a-Ga0.78Si0.22O1.61 by DFT (r2SCAN) (remark: a learned potential made the glass) -> low-frequency dielectric constant 9.081
a-Pb0.36Zr0.34Al0.3O1.49 by DFT (r2SCAN) (remark: a learned potential made the glass) -> low-frequency dielectric constant 17.519
a-Zn0.6In0.4O1.2 by DFT (r2SCAN) (remark: a learned potential made the glass) -> low-frequency dielectric constant 13.290
a-Ta0.74Si0.18Ge0.08O2.37 by DFT (r2SCAN) (remark: a learned potential made the glass) -> low-frequency dielectric constant 13.300
a-As5Se37Te58 by r2SCAN+rVV10 (remark: a learned potential made the glass) -> ε_s 31.1
amorphous Al50Si50 oxynitride with 8% N by DFT (r2SCAN) (remark: a learned potential made the glass) -> low-frequency dielectric constant 6.056
a-S63Si37 by DFT (r2SCAN) (remark: a learned potential made the glass) -> low-frequency dielectric constant 4.895
a-Si0.56Ge0.23Na0.21O1.685 by DFT (r2SCAN) (remark: a learned potential made the glass) -> low-frequency dielectric constant 5.152
a-Zn0.46Al0.27Hf0.15In0.12O1.345 by DFT (r2SCAN) (remark: a learned potential made the glass) -> low-frequency dielectric constant 12.698
amorphous Nb51Ta17Ti12Te20 oxide by DFT (r2SCAN) (remark: a learned potential made the glass) -> low-frequency dielectric constant 22.989
a-As31Ge14Te55 by DFT (r2SCAN) (remark: a learned potential made the glass) -> low-frequency dielectric constant 23.615
a-Zr0.77Al0.23O1.885 by DFT (r2SCAN) (remark: a learned potential made the glass) -> low-frequency dielectric constant 19.819